Computed values

crystal & symmetry & system & functional & remark & result & lab value \\
\hline
BiS$_2$ (bismuth disulfide) & C2/m & (311) surface plane, S termination above S and Bi & r2SCAN+rVV10 & - & surface energy per unit area 0.35 J m-2 & - \\
C10H8Ag3ClN2O4S2 & C2/c & - & r2SCAN+rVV10 & - & average atomic basin volume of silver from Bader analysis 21.6 Å^3; average atomic basin volume of carbon from Bader analysis 10.3 Å^3; average atomic basin volume of oxygen from Bader analysis 16.0 Å^3; average atomic basin volume of nitrogen from Bader analysis 12.8 Å^3; average atomic basin volume of hydrogen from Bader analysis 6.1 Å^3; average atomic basin volume of sulfur from Bader analysis 20.6 Å^3 & - \\
Y$_3$ONS$_2$ & C2/m & at 600 K & DFT (r2SCAN) & - & median speed of heat-carrying phonons along the highest-κ direction 2.2 km/s; median phonon scattering time for heat-carrying modes in the direction of best heat conduction 6.2 ps & - \\
Ir$_2$V$_4$CN & P$\bar{3}$m1 & - & DFT (r2SCAN) & - & worst-axis resistivity scaling figure of merit ρ$_0$ × λ 17.7 ×10⁻¹⁶ Ω m² & - \\
Cs2LiPuCl6 & Fm-3m & - & hybrid DFT (HSE06) & - & calculated VBM–CBM gap 3.61 eV & - \\
PaKN$_2$ & R$\bar{3}$m & - & DFT (r2SCAN) & - & n(K 3p) per atom summed over filled states 6.0; normalized first moment of the occupied K 3p projected density of states about the VBM -13.96 eV; n(Pa 6d) per atom summed over filled states 2.0; normalized first moment of the occupied Pa 6d projected density of states about the VBM -2.25 eV; n(Pa 5f) per atom summed over filled states 1.6; normalized first moment of the occupied Pa 5f projected density of states about the VBM -1.05 eV & - \\
melilite-type Be$_2$Nd$_2$SiO$_7$ & - & - & DD-r2SCANH & 4f levels left out & bandgap difference (lowest direct − fundamental, DD-r2SCANH) 0.00 eV & - \\
Rb4CuSi2O7 & P-1 & - & r2SCAN+U & - & max. atomic-sphere spin moment m$_s$ 0.63 μB & - \\
Au$_2$MgCaSi & I$\bar{4}$m2 & - & DFT (PBEsol) & - & ΔH$_f$ -0.54 eV atom⁻¹ & - \\
C$_{14}$H$_{11}$NO & P$\bar{1}$ & - & hybrid DFT (HSE06) & - & calculated direct band gap 3.79 eV; calculated fundamental gap including spin–orbit effects 3.79 eV & - \\
Ni$_3$P (trinickel phosphide) & - & (001)-oriented film, about 10 Å thick, with Pt for the outermost Ni & PBEsol+DMFT & - & largest persistent d-electron local moment in the paramagnet 0.046 μB; largest instantaneous d-electron local moment 0.986 μB; m*/m$_{band}$ 1.238 & - \\
reidite (zirconium orthosilicate) & I4$_1$/a & N dopant on an O site & r2SCAN with HSE06 band edges & further charges may be stable & number of unpaired electrons per defect of charge +3 0.00; number of unpaired electrons per defect of charge +2 1; number of unpaired electrons per defect of charge +1 0.00; number of unpaired electrons per defect of charge 0 1; number of unpaired electrons per defect of charge -1 0.00 & - \\
GaMnCa$_2$O$_5$ & Ima2 & - & r2SCAN+U & - & elastic shear modulus 60.5 GPa; Young's modulus of elasticity 158 GPa; Poisson's coefficient ν 0.31; density 4.29 g/cc; bulk modulus B 136 GPa; Ranganathan–Ostoja-Starzewski anisotropy index 0.35 & - \\
FeBa$_3$O$_4$ & R$\bar{3}$c & - & r2SCAN+U and HSE06 & - & static k value 23.2 & - \\
NiPtBa$_2$ & R3m & (11$\bar{2}$0) surface plane, 8.6 Å film & MACE-MPA-0 (machine-learned potential) & - & surface energy per unit area 0.44 J m-2 & - \\
GaMgLa$_2$ & P4/mmm & - & DFT (r2SCAN) & - & ratio of absorption cross-section to particle volume for a small sphere suspended in water at wavelengths of 400 to 700 nm 16 μm²/μm³; ratio of absorption cross-section to particle volume for a small sphere suspended in water at wavelengths of 700 to 1350 nm 3.8 μm²/μm³ & - \\
PdRhNi$_3$ & P$\bar{1}$ & - & DFT (r2SCAN) & - & Bader partial charge averaged over Ni sites 0.16 e; Bader partial charge averaged over Rh sites -0.19 e; Bader partial charge averaged over Pd sites -0.30 e & - \\
Zr$_2$CoS$_4$ & Cm & (40$\bar{1}$) surface plane, CoS$_2$ termination above Co, from the bulk band edges & DFT (r2SCAN) & - & surface EA 4.03 eV & - \\
Co(C$_4$H$_6$N$_8$)(N$_3$)$_2$ & P$\bar{1}$ & - & r2SCAN+rVV10 & - & elastic shear modulus 14.4 GPa; Young's modulus of elasticity 36.9 GPa; Poisson's coefficient ν 0.28; density 2.07 g/cc; bulk modulus B 23.7 GPa; Ranganathan–Ostoja-Starzewski anisotropy index 7.4 & - \\
Pt$_4$ZrHf$_2$Sb$_4$ & I$\bar{4}$2m & hole-type charge carriers & r2SCAN with spin–orbit coupling & The undoped crystal's own electrons and holes change the coefficient by 10 μV/K or more up to 10¹⁸ per cm³ at 900 K, and the second set's often at heavier doping and lower temperature too. Those values hang on the gap, and on giving electrons and holes the same relaxation time. HSE06 gives these bands a gap of 1.33 eV & S at carrier concentration 1e+18 cm⁻³ and T = 600 K 643 μV K⁻¹; S at carrier concentration 1e+19 cm⁻³ and T = 600 K 446 μV K⁻¹; S at carrier concentration 1e+20 cm⁻³ and T = 600 K 259 μV K⁻¹; S at carrier concentration 1e+21 cm⁻³ and T = 600 K 104 μV K⁻¹ & - \\
cubic LaTe(100)/tetragonal CoPt(101) junction & - & - & r2SCAN+rVV10 & - & work per unit area to separate the interface into two free surfaces 2.11 J m-2; closest atomic contact across the interface 2.68 Å; Φ(LaTe) − Φ(CoPt) -2.18 eV & - \\
Al$_4$BaSe$_7$ & Pc & - & G0W0@r2SCAN, before the exciton & - & calculated fundamental gap from G0W0 without electron–hole interaction 4.29 eV & - \\
Ir$_3$Sc$_5$ & P$\bar{1}$ & Hf dopant on a Sc site (site 2 of 3), 1 in 20 & hybrid DFT (HSE06) & - & density of states within about 0.4 eV of the Fermi energy 0.501 states/eV per atom & - \\
Nb$_3$MgSe$_6$ & P6$_3$22 & - & DFT (r2SCAN) & - & worst-axis resistivity scaling figure of merit ρ$_0$ × λ 82.3 ×10⁻¹⁶ Ω m² & - \\
P6/mmm LaCu2(10-11) on P4/mmm SrNb4O6(001) & - & - & r2SCAN+rVV10 & - & work per unit area to separate the interface into two free surfaces 1.81 J m-2; closest atomic contact across the interface 2.43 Å; Φ(LaCu$_2$) − Φ(SrNb$_4$O$_6$) 0.19 eV & - \\
AuZr$_2$Sc & P4mm & - & DFT (r2SCAN) & - & elastic tensor component C$_{11}$ 160 GPa; elastic tensor component C$_{12}$ 47.0 GPa; elastic tensor component C$_{13}$ 82.9 GPa; elastic tensor component C$_{33}$ 122 GPa; elastic tensor component C$_{44}$ 60.5 GPa; elastic tensor component C$_{66}$ 33.3 GPa & - \\
RuNi$_4$W & F$\bar{4}$3m & - & DFT (r2SCAN) & - & electric field gradient (EFG) V$_{zz}$ at tungsten nuclei 0.00 ×10²¹ V/m²; electric field gradient (EFG) V$_{zz}$ at nickel nuclei 0.31 ×10²¹ V/m²; asymmetry parameter of the electric field gradient at Ni 0.00; absolute value of the nuclear quadrupole coupling constant of nickel 1.21 MHz; highest nuclear quadrupole resonance frequency of nickel 0.607 MHz; electric field gradient (EFG) V$_{zz}$ at ruthenium nuclei 0.00 ×10²¹ V/m² & - \\
TaCsB$_2$O$_6$ & Pmn2$_1$ & Cs vacancy, in the growth that favours it most & r2SCAN with HSE06 band edges & further charges may be stable & E$_{form}$ at the VBM (q = 0) 1.88 eV; E$_{form}$ at the VBM (q = -1) 3.18 eV & - \\
pyrochlore gadolinium titanate & - & - & r2SCAN, with HSE06's ε∞ & - & static k value 325.2 & - \\
zinc-blende ZnS & F-43m & - & r2SCAN+rVV10 & - & density 4.18 g/cc; energy relative to competing phases -571 meV per atom; cohesive energy 3.34 eV atom⁻¹ & density 4 g/cm³ (sphalerite, specific gravity), cohesive energy 3.17 eV per atom (sphalerite) \\
Sn$_2$YMg & P4/mmm & +1.5% shear strain between [001] and [110] & hybrid DFT (HSE06) & without LO-TO splitting & highest-frequency Γ mode without LO–TO splitting 208 1/cm & - \\
amorphous La2Si2O7 & - & Hf on La's site & hybrid DFT (HSE06) & this method missed its lab check; a learned potential made the glass & std. dev. over sites, vertical level vs. VBM, 0 → +1 0.86 eV; std. dev. over sites, vertical level vs. VBM, -1 → 0 0.26 eV & - \\